Within DFT-r2SCAN, AgInTe2 (R3m) is found to have a unit-cell volume (hexagonal axes, Z = 3) of 411.4 Å³.
monoclinic Ho$_5$S$_7$ (C2/m) was studied in DFT-r2SCAN, where its unit-cell volume equals 536.9 Å³ and its number of atoms in the cell equals 24.
tetragonal Rh$_2$IrAl$_3$ (P4/mmm) was studied in DFT-PBEsol, where its unit-cell volume equals 79.20 Å³, its number of atoms in the cell equals 6 and its volume per atom equals 13.20 Å³.
trigonal HfCrN$_2$ (P-3m1) was studied in PET-OMat-S (machine-learned potential), where its unit-cell volume equals 42.73 Å³ and its number of formula units Z equals 1.
Within MACE-MPA-0 (machine-learned potential), full-Heusler TaFe$_2$Al (Fm-3m) is found to have a unit-cell volume (16 atoms) of 206.8 Å³.
monoclinic InGa$_3$As$_2$SbP (Pm) was studied in HISS, where its unit-cell volume equals 196.7 Å³ and its number of formula units Z equals 1.
tetragonal InGa$_3$As$_4$ (P-4m2) was studied in GFN1-xTB (tight binding), where its unit-cell volume equals 194.8 Å³, its number of formula units Z equals 1 and its volume per atom equals 24.35 Å³.
Within AM05, tetragonal RhNiSi$_2$ (P4mm) is found to have a unit-cell volume of 48.87 Å³, a number of atoms in the cell of 4 and a volume per atom of 12.22 Å³.
Within DFT-PBEsol, monoclinic Cu$_2$HgSiSTe$_3$ (Cm) is found to have a unit-cell volume of 400.7 Å³, a number of atoms in the cell of 16 and a volume per atom of 25.04 Å³.
Within DFT (LDA), tetragonal niobium monoarsenide (I4$_1$md) is found to have a unit-cell volume of 135.2 Å³ and a number of formula units Z of 4.
orthorhombic AlGaSbAs (Pmm2) was studied in vdW-DF2, where its unit-cell volume (4 atoms) equals 117.8 Å³.
monoclinic SnSi$_3$O$_8$ (P2/m) was studied in DFT-PBEsol, where its unit-cell volume equals 106.3 Å³, its number of formula units Z equals 1 and its volume per atom equals 8.858 Å³.
Within PET-OMAD-S (machine-learned potential), trigonal GeSi$_7$ (P3m1) is found to have a unit-cell volume of 162.5 Å³ and a number of formula units Z of 1.
rhombohedral Sc$_3$GaO$_6$ (R3) was studied in SevenNet-0 (machine-learned potential), where its unit-cell volume (hexagonal axes) equals 344.1 Å³ and its number of atoms in the cell equals 30.
Within MACE-MPA-0 (machine-learned potential), monoclinic CoPd$_3$ (C2/m) is found to have a unit-cell volume of 115.9 Å³ and a number of formula units Z of 2.
monoclinic Mg$_3$ZnMo$_4$O$_{16}$ (C2) was studied in PET-OMAD-S (machine-learned potential), where its unit-cell volume equals 522.2 Å³ and its number of formula units Z equals 2.
Within DFT-r2SCAN, orthorhombic Cu$_8$Bi (Pmma) is found to have a unit-cell volume (Z = 8) of 1013 Å³ and a volume per atom of 14.07 Å³.
Within r2SCAN+rVV10, orthorhombic SrSc$_2$Te$_4$ (Pnma) is found to have a unit-cell volume (Z = 4) of 861.0 Å³ and a volume per atom of 30.75 Å³.
hexagonal Ga$_2$Sn$_2$GeO$_3$N$_4$ (P6$_3$/mmc) was studied in DFT-r2SCAN, where its unit-cell volume (Z = 2) equals 275.5 Å³.
Within DFT-r2SCAN, ScIr3B2 (P6/mmm) is found to have a unit-cell volume of 77.10 Å³, a number of formula units Z of 1 and a volume per atom of 12.85 Å³.
Sr2NiIrO6 (I4/m) was studied in r2SCAN+U, where its unit-cell volume equals 243.4 Å³ and its number of formula units Z equals 2.
hexagonal Pd$_6$GeSi$_2$ (P-6) was studied in DFT-PBE, where its unit-cell volume (Z = 1) equals 133.0 Å³.
Within vdW-DF3-opt1, tetragonal Nb$_2$WGe$_2$ (P4/mbm) is found to have a unit-cell volume of 159.8 Å³ and a number of atoms in the cell of 10.
Within PET-MAD-S 1.6 (machine-learned potential), MgZn7S7Se (P3m1) is found to have a unit-cell volume of 325.1 Å³ and a number of formula units Z of 1.